Computed values

MnSi$_2$ (space group P6$_4$22, no. 181), on the lattice of VSi2 | HSE06 | density of electronic states g(E) within roughly 0.2 eV on either side of the Fermi level 0.273 states/eV per atom | spin polarization near the Fermi level 19.64 % | highest spin moment of any atom 3.094 μB
Au$_2$IrLa$_5$N (space group Cmc2$_1$, no. 36) | r²SCAN | plasma energy 1.74 eV | Fermi-surface rms average of v$_F$ 2.15 ×10⁵ m/s | ρ·λ 39.6 ×10⁻¹⁶ Ω m² | lowest free-carrier plasma energy 1.38 eV | plasma frequency along the direction where it is highest 2.02 eV | ρ × λ (best axis) 31.2 ×10⁻¹⁶ Ω m²
honeycomb IrLi$_2$O$_3$ | B3LYP (remark: the highest of several in any direction) | zone-center LO phonon frequency 745 cm⁻¹
Ni$_{14}$FeTa (space group P4/mmm, no. 123) | r²SCAN | net spin moment 0.68 μ_B/atom
GaNi$_3$Mn$_2$ (space group P-3m1, no. 164) | r2SCAN with spin–orbit coupling | magnetocrystalline anisotropy energy -0.013 meV per magnetic atom | spin contribution to the magnetization 1.52 T
BeZn$_4$S$_5$ (space group I-4m2, no. 119), N-for-S substitution, site 4f at 0 0.5 0.04, in the growth that favours it most | r2SCAN with HSE06 band edges | E$_f$(q = +1, E$_F$ = E$_{VBM}$) 3.16 eV | E$_f$(q = 0, E$_F$ = E$_{VBM}$) 3.27 eV | E$_f$(q = -1, E$_F$ = E$_{VBM}$) 3.47 eV
BaCs$_3$Ge$_2$Br$_9$ (space group P-3m1, no. 164) | r2SCAN+rVV10 | energy separation between the two highest valence bands 1.49 eV
TeO$_3$ (space group Pnma, no. 62), at 600 K | r²SCAN | median mean free path of heat-carrying phonons 32 nm | median velocity of the phonons responsible for heat conduction 4.8 km/s | median relaxation time of heat-carrying phonons 6.7 ps
InAg$_2$Ba$_2$ (space group P4/mbm, no. 127) | r²SCAN | mean Ba Bader volume 29.5 Å3 | mean Ag Bader volume 31.5 Å3 | mean In Bader volume 41.3 Å3
CaYRhGe2 (space group C2/m) | r²SCAN | density of states at the Fermi level 0.41 per eV per atom
CaSr$_2$F$_6$ (space group Immm, no. 71) | r²SCAN | formation energy from the elements -4.23 eV atom⁻¹
SnGaIrCa (space group C2/m, no. 12) | r²SCAN | 5d orbital population per Ir atom (occupied states) 8.3 | centroid of the occupied Ir 5d PDOS (E$_F$ = 0) -2.65 eV | 4s orbital population per Ga atom (occupied states) 1.3 | centroid of the occupied Ga 4s PDOS (E$_F$ = 0) -6.55 eV | 4p orbital population per Ga atom (occupied states) 2.4 | centroid of the occupied Ga 4p PDOS (E$_F$ = 0) -3.00 eV
MgCu4ZnGa2 (space group P4/mmm) | r²SCAN | plasma energy 7.89 eV | Fermi-surface rms average of v$_F$ 12.9 ×10⁵ m/s | ρ·λ 10.4 ×10⁻¹⁶ Ω m² | lowest free-carrier plasma energy 7.44 eV | plasma frequency along the direction where it is highest 8.11 eV | ρ × λ (best axis) 9.82 ×10⁻¹⁶ Ω m²
VZnO$_3$(010) slab (space group P-1, no. 2), O-terminated, with VO beneath, from the bulk band edges | HSE06 | CBM depth below vacuum 4.03 eV
TaSr$_2$O$_4$ (space group I4/mmm, no. 139) | r²SCAN | formation energy from the elements -3.06 eV atom⁻¹
TiMn$_2$Si (space group Fm-3m, no. 225) | PBEsol | PBEsol orientation-averaged coefficient of linear thermal expansion α at 300 K in the full quasiharmonic approximation 8.0 ppm/°C | PBEsol share of the thermal expansion from γ > 0 modes offset by γ < 0 modes at 300 K 0.00 %
WPt3 (space group P63/mmc) | r²SCAN | formation energy from the elements -0.22 eV atom⁻¹
VSbSe4 (space group C2/m) | HSE06 | calculated E$_g$^dir 0.61 eV
SnRhEr (space group P-62m, no. 189) | r²SCAN | plasma energy 3.39 eV | Fermi-surface rms average of v$_F$ 4.22 ×10⁵ m/s | ρ·λ 20.4 ×10⁻¹⁶ Ω m² | lowest free-carrier plasma energy 2.91 eV | plasma frequency along the direction where it is highest 4.19 eV | ρ × λ (best axis) 13.6 ×10⁻¹⁶ Ω m²
wurtzite AlN, Y–Y defect pair (Y$_{\mathrm{Al}}$–Y$_{\mathrm{Al}}$) | HSE06 | charge-state transition level (+/0) referenced to the VBM 0.18 eV | charge-state transition level (+/0) under the CBM 5.42 eV | charge-state transition level (0/-) referenced to the VBM 5.47 eV | charge-state transition level (0/-) under the CBM 0.13 eV
Nd$_2$O$_2$Se (01-11) [P-3m1]/BaTiO$_3$ (100) [P4mm] heterojunction | r2SCAN+rVV10 with HSE06 band edges (remark: 4f levels left out) | VBM of the film relative to the substrate 1.73 eV | CBM of the film relative to the substrate 1.43 eV
scheelite-type BiLiF$_4$, holes | HSE06 with spin–orbit coupling | maximum PF/τ at 300 K 9.0 ×10¹⁰ W/(m K² s) | maximum PF/τ at 600 K 20 ×10¹⁰ W/(m K² s) | maximum PF/τ at 900 K 25 ×10¹⁰ W/(m K² s)
CeI2Br2 (space group C2/c) | r2SCAN+rVV10 | formation energy from the elements -1.47 eV atom⁻¹
I41/amd Mo2N(101) on P-4m2 CdZnTe2(100) [zincblende (110)] | r2SCAN+rVV10 with HSE06 band edges (remark: this method failed a lab check: a barrier's change between two metals on one substrate) | electron barrier height 0.389 eV | hole barrier height 1.14 eV